Calculated properties

compound	space group	case	functional	result
AgLa4Sn8	Pmm2	-	r2SCAN	maximum ρλ over the transport axes 113 ×10⁻¹⁶ Ω m²
Lu2TiO5	C2/c	-	r2SCAN	band-gap shift per unit pressure 12.5 meV/GPa; calculated dE_g/d ln V -2.00 eV; calculated direct-gap volume deformation potential aV -2.51 eV; bulk modulus B 160 GPa
tetra-auricupride (AuCu)	-	+2% axial strain in the [100] direction	AM05	lowest ω_opt(Γ) (< 0 if imaginary) 145.8 1/cm
Zn0.375Hg0.625S/Hg0.25Zn0.5Mg0.25S heterojunction on ZnSe(001)	-	-	HSE06+SOC	conduction-band offset (Hg0.25Zn0.5Mg0.25S minus Zn0.375Hg0.625S) 0.824 eV; valence-band offset (Zn0.375Hg0.625S minus Hg0.25Zn0.5Mg0.25S) 0.373 eV; calculated band gap Eg of Zn0.375Hg0.625S 1.213 eV; calculated band gap Eg of Hg0.25Zn0.5Mg0.25S 2.410 eV
Th3Tl5	Cmcm	(110) surface, ending in half a plane of Tl over Th	r2SCAN	directionally averaged tensile surface stress 0.6 N/m
CuGaGe2Y2	Pmm2	-	r2SCAN	mean Bader atomic volume of yttrium 16.3 Å^3; mean Bader atomic volume of copper 18.1 Å^3; mean Bader atomic volume of gallium 20.9 Å^3; mean Bader atomic volume of germanium 24.1 Å^3
AuPt3Sr2Zn4	P-4m2	-	r2SCAN	imaginary part of the interband dielectric function at 3 eV 8.9; imaginary part of the interband dielectric function at 5 eV 3.7
Cl5FeLa4	C2/m	-	r²SCAN+rVV10	average net Bader charge per La atom 1.45 e; average net Bader charge per Fe atom -1.75 e; average net Bader charge per Cl atom -0.81 e
GeLi2O5Ti	P4/nmm	-	r2SCAN	shear modulus G 56.6 GPa; elastic modulus 144 GPa; ν 0.27; crystal density 3.68 g/cm³; bulk modulus B 94.6 GPa; AU 1.0
La2Ir2Ga3	C2/m	-	r2SCAN	volume per atom 20.7 Å3/atom
Ag2VF8	C2/m	-	r2SCAN	θCW 212 K
PtCu2Al6	Immm	-	r2SCAN	EFG Vzz (Cu) -0.24 ×10²¹ V/m²; asymmetry parameter η of the Cu EFG tensor 0.05; Cu NQCC (absolute value) 1.27 MHz; frequency of the uppermost Cu NQR line 0.635 MHz